Calculated properties

barium hexafluoroplatinate (BaPtF₆) (#148) was studied in PBE, where its crystal density equals 6.04 g/cm³, its ΔE vs. competing phases equals -176 meV per atom and its crystal binding energy relative to isolated atoms equals 4.21 eV per atom.